Computed values

formula	space group	functional	result
Ba2Ni2OS2F2	I4/mmm	DFT-PBEsol	cell volume V 292.1 Å³; number of formula units Z 2; volume per atom 16.23 Å³
HfZrSe4	P4/nbm	DFT-PBE	unit cell volume 288.9 Å³; number of formula units Z 2
TaTi3Si4	Pmm2	PET-OMat-S (machine-learned potential)	cell volume V (Z = 1) 121.8 Å³; volume per atom 15.23 Å³
Zn3S2Te	P3m1	DFT-PBEsol	unit cell volume 131.6 Å³; number of atoms in the cell 6
KAgF3	Pnma	r2SCAN+rVV10	unit cell volume (20 atoms) 310.8 Å³
elpasolite Cs2NaInF6	-	PBE0	unit-cell volume (40 atoms) 721.2 Å³
Ag2CdGeSe3Te	Cm	DFT-HSE06	volume of the conventional unit cell 448.3 Å³; number of formula units Z 2
Cs2LaYO4	P2/m	SCAN+rVV10	cell volume 156.4 Å³; number of formula units Z 1
TiGa2	I4/mmm	DFT-PBE	cell volume (Z = 2) 99.23 Å³
calcium nitride fluoride (Ca2NF)	P-3m1	DFT-PBE	unit cell volume (Z = 1) 64.19 Å³; volume per atom 16.05 Å³
ScAlCO	P63mc	DFT-r2SCAN	cell volume (Z = 2) 92.80 Å³
Th3U2Sb4	P63/mcm	r2SCAN+rVV10	cell volume V 507.4 Å³; number of formula units Z 2; volume per atom 28.19 Å³
Cr3S4-type FeTi2S4	C2/m	DFT-r2SCAN	cell volume 237.0 Å³; number of atoms in the cell 14; volume per atom 16.93 Å³
T1-phase NaNbO3	Cmcm	DFT-r2SCAN	unit cell volume (Z = 8) 471.2 Å³
CuCd2(PO4)2	P-1	DFT-PBE	unit cell volume 172.6 Å³; number of atoms in the cell 13
PbMg4TeS2Se2	Cm	PET-OMAD-S (machine-learned potential)	unit cell volume (Z = 2) 441.6 Å³